DFT results

Task: estimate the r2SCAN result for MoTeSe (R3m).
Answer: powder SHG coefficient 15.4 pm/V, d_max for E(2ω) ∥ E(ω) 31.2 pm/V and Miller's delta 0.006 pm/V

Q: What does r2SCAN give for ZnNa2Ge2S6 (#9)?
A: The powder SHG coefficient is 4.26 pm/V, the d_max for E(2ω) ∥ E(ω) is 6.85 pm/V and the Miller's delta is 0.107 pm/V.

Q: What does r2SCAN give for Cd3Se2S (#9)?
A: The powder SHG coefficient is 21.9 pm/V, the d_max for E(2ω) ∥ E(ω) is 30.0 pm/V and the Miller's delta is 0.158 pm/V.

Task: estimate the r2SCAN result for AlSiAsS (P3m1).
Answer: powder SHG coefficient 13.4 pm/V, d_max for E(2ω) ∥ E(ω) 18.9 pm/V and Miller's delta 0.060 pm/V

Q: What does r2SCAN give for Ti3TeO8 (#1)?
A: The powder SHG coefficient is 4.02 pm/V, the d_max for E(2ω) ∥ E(ω) is 6.57 pm/V and the Miller's delta is 0.251 pm/V.

Task: estimate the r2SCAN result for aluminum vanadate (AlVO4) (#186).
Answer: powder SHG coefficient 1.83 pm/V, d_max for E(2ω) ∥ E(ω) 3.09 pm/V and Miller's delta 0.607 pm/V

Task: estimate the r2SCAN result for Mo2WTe6 (#156).
Answer: powder SHG coefficient 5.04 pm/V, d_max for E(2ω) ∥ E(ω) 7.14 pm/V and Miller's delta 0.002 pm/V